Computed values

La6SbAs3Te2 [C2/m] was studied in r2SCAN+rVV10, where its band centre from the Fermi level (filled shells, Sb 5p) equals -2.10 eV, its electrons per atom (filled shells, As 4s) equals 1.5, its band centre from the Fermi level (filled shells, As 4s) equals -10.50 eV, its electrons per atom (filled shells, As 4p) equals 3.8, its band centre from the Fermi level (filled shells, As 4p) equals -2.53 eV and its electrons per atom (filled shells, Te 5s) equals 1.6.
AuInTe2 [Pccm] was studied in HSE06 hybrid DFT, where its theoretical band gap equals 1.01 eV.
ZrRhPtIn [I-4m2] was studied in r2SCAN meta-GGA, where its mean interband ε2 from 800 to 2500 nm equals 29.
Within r2SCAN meta-GGA, Na5AmTaP4 [Cc] is found to have a net magnetic moment of 0.64 μB per atom.